DFT results

At the r2SCAN meta-GGA level, orthorhombic Ba<sub>2</sub>GeO<sub>4</sub> (Pnma, orthorhombic) (300 K) shows a median phonon mean free path for heat conduction of 12 nm, a thermal-conductivity-weighted median phonon group velocity of 1.8 km/s and a median phonon lifetime (heat-carrying modes) of 7.0 ps. According to r2SCAN with HSE06 band edges, a crystalline MoWN<sub>2</sub>/amorphous ZrO<sub>2</sub> stack (remark: a learned potential made the glass; doubtful) has a φ<sub>Bp</sub> of 4.045 eV. At the HSEsol level, CaPtO3 (Cmcm) shows a theoretical energy band gap of 3.18 eV. According to DFT (PBEsol), rhombohedral V<sub>2</sub>Cu<sub>2</sub>C (R-3m, rhombohedral) has a lowest zone-center optical phonon frequency (negative if imaginary) of 101.1 cm^-1. According to r2SCAN meta-GGA, rhombohedral CdGaAsSe (R3m, rhombohedral) has a V/N of 25.5 Å^3/atom. According to r2SCAN+rVV10 shifted to the HSE06 gap, AuAt (C2/m) has an index of refraction at 589 nm for light polarized 15° from the c-axis of 3.00, a n(589 nm) at 24° from the a axis of 3.24 and an index of refraction along b at a wavelength of 589 nm of 3.48. At the r2SCAN meta-GGA level, the 193Ir Mössbauer parameters of tetragonal Sr<sub>2</sub>IrGa<sub>7</sub> (P-4m2, tetragonal) shows a δ<sub>IS</sub> (Ir, rel. to Ir metal) of -0.19 mm/s. At the r2SCAN meta-GGA level, orthorhombic ZnP (Pbca, orthorhombic) shows a formation enthalpy of -0.25 eV atom⁻¹. At the r2SCAN meta-GGA level, orthorhombic Sr<sub>3</sub>Ni<sub>6</sub>Sb<sub>4</sub>As<sub>2</sub> (Immm, orthorhombic) shows a bare plasma frequency ω<sub>pl</sub> of 3.77 eV, a v<sub>F</sub>,rms of 4.71 ×10⁵ m/s, a ρλ of 17.3 ×10⁻¹⁶ Ω m², a plasma frequency along the direction where it is lowest of 2.60 eV, a maximum Drude plasma frequency of 4.51 eV and a resistivity–mean free path product along the best axis of 13.0 ×10⁻¹⁶ Ω m². According to r2SCAN+rVV10, a tetragonal Ca<sub>4</sub>Sb<sub>2</sub>O(001)/cubic CsPbF<sub>3</sub>(100) junction has an interfacial work of separation of 0.814 J m-2, a minimum interfacial distance of 2.27 Å and an interfacial dipole energy of 3.11 eV. At the r2SCAN meta-GGA level, tetragonal VMn<sub>2</sub>Zn (P4/mmm, tetragonal) shows a N(E<sub>F</sub>) of 0.22 per eV per atom. At the r2SCAN meta-GGA level, monoclinic C<sub>4</sub>H<sub>17</sub>B<sub>11</sub> (P2<sub>1</sub>/m, monoclinic) shows a r2SCAN E<sub>g</sub> w/o SOC of 3.58 eV. According to r2SCAN+rVV10 shifted to the HSE06 gap, monoclinic Cs<sub>3</sub>Ce<sub>2</sub>AcS<sub>6</sub> (C2/m, monoclinic) has a long-wavelength limit of the optical refractive index n<sub>∞</sub> of 1.98, a clamped-ion dielectric permittivity ε(∞) of 3.93, a refractive index at 589 nm of 2.03, a long-wavelength refractive-index anisotropy of 0.061, a birefringence Δn at 589 nm of 0.070 and an Abbe number of 26. According to r2SCAN meta-GGA, hexagonal Hf<sub>2</sub>Co<sub>3</sub>Ga (P6<sub>3</sub>/mmc, hexagonal) has an absolute value of eQV_zz/h at the cobalt nucleus of 31.9 MHz, a highest zero-field quadrupole resonance frequency of the Co nuclei of 6.35 MHz, an electric field gradient (EFG) V<sub>zz</sub> at gallium nuclei of -0.88 ×10²¹ V/m², an EFG asymmetry (Ga) of 0.00, an absolute value of eQV_zz/h at the gallium nucleus of 3.63 MHz and a highest zero-field quadrupole resonance frequency of the Ga nuclei of 1.81 MHz. According to r2SCAN meta-GGA, rhombohedral Al<sub>2</sub>PSb (R3m, rhombohedral) has a lowest zone-center optical phonon frequency (negative if imaginary) of 46.98 cm^-1, an average lattice thermal conductivity at 300 K of 25.15 W m-1 K-1, a phonon thermal conductivity perpendicular to the c-axis at 300 K of 30.51 W m-1 K-1 and an average lattice thermal conductivity of the isotopically pure crystal at 300 K of 25.47 W m-1 K-1. According to PBEsol+DMFT at 600 K with a fixed double counting, cubic Fe<sub>10</sub>AlB<sub>3</sub> (Fm-3m, cubic) has a percentage of magnetic-ion-derived states at the poorer edge of the DMFT gap E<sub>g</sub>, reported as 0 if E<sub>g</sub> is zero or set by a wide band of 0.00 %. According to PBEsol+SOC, tetragonal LaCuNb<sub>2</sub>O<sub>7</sub>Cl (P4/mmm, tetragonal) has a net spin moment of 0.05 μ_B/atom. According to r2SCAN+rVV10, BaMgSnSb2 (Cmc21) has a wavelength of the dip in R(λ) of 540 nm and a reflectivity at the dip of 45 %. At the MACE-MPA-0 (machine-learned potential) level, tetragonal ZnHg<sub>4</sub>S<sub>4</sub>Te (I-4, tetragonal) shows a lowest zone-center optical phonon frequency (negative if imaginary) of 21.82 cm^-1. According to r2SCAN+rVV10, orthorhombic Ba<sub>3</sub>BPS<sub>7</sub> (Pnma, orthorhombic) has a shear modulus of 17.8 GPa, a modulus of elasticity in tension of 45.9 GPa, a transverse contraction ratio of 0.29, a calculated density of 3.67 g cm⁻³, a bulk modulus B of 36.7 GPa and a universal anisotropy of 0.45. At the r2SCAN meta-GGA level, a neutral O vacancy in rhombohedral Ba<sub>2</sub>MgB<sub>6</sub>O<sub>12</sub> (R-3, rhombohedral) (Wyckoff site 18f, x = 0.05, y = 0.22, z = 0.41, O-rich chemical potential) shows a formation enthalpy of 5.94 eV. At the r2SCAN+rVV10 with HSE06 band edges level, a cubic LaSb(100) contact to trirutile ZnSb<sub>2</sub>O<sub>6</sub>(100) (remark: this method failed a lab check: a barrier's change between two metals on one substrate) shows a φ<sub>Bn</sub> of -0.233 eV and a φ<sub>Bp</sub> of 3.05 eV. According to r2SCAN+U, monoclinic CsV<sub>2</sub>O<sub>5</sub> (P2<sub>1</sub>/c, monoclinic) has a formation enthalpy of -2.47 eV atom⁻¹. At the r2SCAN+U level, Rb2NiAuO4 (Cm) shows an energy separation to the next valence band of the same spin of 0.32 eV.